Crystal & Symmetry & System & Theory & Result \\
\hline
TiZr3N & Pm-3m & - & r²SCAN & volume 18.3 Å³/atom \\
Pt2Sc2Sr & I4/mmm & - & r²SCAN & ratio of absorption cross-section to particle volume for a small sphere suspended in water at wavelengths of 400 to 700 nm 23 μm²/μm³; ratio of absorption cross-section to particle volume for a small sphere suspended in water at wavelengths of 700 to 1350 nm 7.4 μm²/μm³ \\
MnNiRhPt & Pmmm & - & r²SCAN & Drude plasma frequency 4.36 eV; rms band velocity at the Fermi level 3.77 ×10⁵ m/s; resistivity–mean free path product (ρλ) 11.0 ×10⁻¹⁶ Ω m²; minimum plasma energy ħω_p 3.99 eV; max. plasma freq. 4.72 eV; ρ_0λ along the best axis 10.1 ×10⁻¹⁶ Ω m² \\
RuSrSi & P4/nmm & - & r²SCAN & E_f -0.65 eV per atom \\
Zn9Ir4Y11 & Cmmm & - & r²SCAN & maximum ρλ over the transport axes 57.6 ×10⁻¹⁶ Ω m² \\
CuNaC2 & P4/mmm & - & HSE06 & theoretical min. direct gap 2.13 eV; theoretical band gap including spin-orbit coupling 1.98 eV \\
LaTeO4F & C2/m & - & r²SCAN & E above hull 114 meV per atom; cohesive energy 4.91 eV per atom; density 4.46 g/cc; formation enthalpy with spin-orbit coupling -2.266 eV per atom \\
Nb3Ru4C6 & R-3m & - & PET-OMAD-S (machine-learned potential) & elastic tensor component C44 5.44 GPa; Poisson's ratio (Hill) 0.439 \\
Ti3ON & R3c & - & r²SCAN & Ti 3d PDOS per atom integrated over occupied states 2.7; centroid of the occupied Ti 3d PDOS (E_F = 0) -2.41 eV; O 2p PDOS per atom integrated over occupied states 4.9; centroid of the occupied O 2p PDOS (E_F = 0) -7.64 eV; N 2p PDOS per atom integrated over occupied states 4.2; centroid of the occupied N 2p PDOS (E_F = 0) -5.31 eV \\
RbBiSe2 & R-3m & - & r2SCAN+rVV10 & elastic shear modulus 22 GPa; modulus of elasticity 54 GPa \\
Sc5SbTe4 & R-3m & spin-orbit: if heavy & derived from Eliashberg theory (on r2SCAN's linear response, with PBEsol's spin-orbit correction) & depairing current density J_d of the defect-free crystal 0.00 MA/cm² \\
CmP5 & P21/m & - & HSE06 & theoretical min. direct gap 0.60 eV; theoretical band gap including spin-orbit coupling 0.57 eV \\